Calculated properties

formula	space group	case	functional	specific surface energy [J/m²]
AsHgSb	P3m1	(112̄0) facet, film thickness 4.0 Å	PBEsol	0.3
Lu16O16TeSe7	C2/m	(40-1) surface	r²SCAN	0.7
tetragonal strontium titanate	-	(100) facet	r²SCAN	1.2
CaI₄Na₂	Cmmm	(100) facet	r2SCAN+rVV10	0.3